DFT results

According to r2SCAN, monoclinic SrNi₄Si (C2/m, No. 12) has a unit-cell volume of 356.9 Å³ and a number of formula units Z of 4.
At the LDA level, WMoCo2 (Cmmm) shows a unit-cell volume of 98.61 Å³, a number of formula units Z of 2 and a volume per atom of 12.33 Å³.
According to vdW-DF3-opt2, TiIrBi (F-43m) has a unit-cell volume of 246.2 Å³ and a number of formula units Z of 4.
At the PBEsol level, Ga3Al2Sb5 (R3m) shows a unit-cell volume (hexagonal axes) of 863.8 Å³ and a number of formula units Z of 3.
At the rVV10 level, rhombohedral Cu₂SnCl₆ (R3, No. 146) shows a unit-cell volume (hexagonal axes) of 636.0 Å³ and a number of atoms in the cell of 27.
At the r2SCAN level, tetragonal LaCo₂Al₂ (I4/mmm, No. 139) shows a unit-cell volume of 174.9 Å³ and a number of atoms in the cell of 10.
At the r2SCAN level, trigonal Ta₂NbSi₃C₆ (P3m1, No. 156) shows a unit-cell volume (12 atoms) of 147.2 Å³.
According to r2SCAN, tetragonal SrFeCoSi₂ (I4̄m2, No. 119) has a unit-cell volume (10 atoms) of 170.0 Å³ and a volume per atom of 17.00 Å³.
According to r2SCAN, orthorhombic Y₁₂Ni₅Al (Immm, No. 71) has a unit-cell volume of 886.3 Å³ and a number of atoms in the cell of 36.
At the r2SCAN level, MgCd2Zn2O5 (R3m) shows a unit-cell volume (hexagonal axes, 30 atoms) of 403.9 Å³.
At the MACE-MPA-0 (machine-learned potential) level, hexagonal TiAg₃ (P6₃/mmc, No. 194) shows a unit-cell volume of 140.2 Å³ and a number of formula units Z of 2.
According to PBEsol, monoclinic Al₅NPAs₃ (Cm, No. 8) has a unit-cell volume of 383.4 Å³, a number of formula units Z of 2 and a volume per atom of 19.17 Å³.
According to r2SCAN, monoclinic Sr₂PtAg₃ (Cm, No. 8) has a unit-cell volume (Z = 2) of 291.7 Å³ and a volume per atom of 24.31 Å³.
According to r2SCAN, tetragonal Bi₇CoGa₁₆S₃₂ (I4, No. 79) has a unit-cell volume of 2737 Å³ and a number of formula units Z of 2.
At the r2SCAN level, Pb5S3Se2 (I4/mmm) shows a unit-cell volume (20 atoms) of 556.1 Å³ and a volume per atom of 27.81 Å³.
According to PW91, Sn6SSe5 (C2/m) has a unit-cell volume (Z = 2) of 669.8 Å³ and a volume per atom of 27.91 Å³.
According to r2SCAN, tetragonal Cd₂SeTe (I4̄2d, No. 122) has a unit-cell volume of 511.1 Å³ and a number of formula units Z of 4.
According to rVV10, alpha-SnS (Pnma) has a unit-cell volume of 207.7 Å³, a number of atoms in the cell of 8 and a volume per atom of 25.96 Å³.
At the r2SCAN level, monoclinic La₂Pd₄Pt₂Ga (C2/m, No. 12) shows a unit-cell volume of 343.3 Å³ and a number of formula units Z of 2.
According to r2SCAN+D3(BJ), triclinic C₁₇H₁₅NO₄ (P1, No. 1) has a unit-cell volume of 342.4 Å³ and a number of formula units Z of 1.
According to r2SCAN, orthorhombic CoNiCuAl₃ (Amm2, No. 38) has a unit-cell volume of 143.0 Å³, a number of formula units Z of 2 and a volume per atom of 11.92 Å³.
According to r2SCAN, titanite-type CaAlTaO₅ has a unit-cell volume of 402.9 Å³, a number of atoms in the cell of 32 and a volume per atom of 12.59 Å³.
According to r2SCAN, orthorhombic Ti₃Nb₂Sb (C222, No. 21) has a unit-cell volume of 859.2 Å³ and a number of formula units Z of 8.
At the HSE06 level, cubic AgNi (Pm3̄m, No. 221) shows a unit-cell volume (Z = 1) of 27.91 Å³.